We ran DFT-r2SCAN on Pt2B (P21/c) and found that its unscreened plasma energy of free electrons is 5.85 eV, its least unscreened plasma energy over polarisations is 5.52 eV, its plasmonic quality −ε1/ε2 at 633 nm is 0.31, its sunlight absorbed by an opaque piece is 38 %, its daylight through a 10 nm film is 28 % and its width of hyperbolic range is 0.00 eV.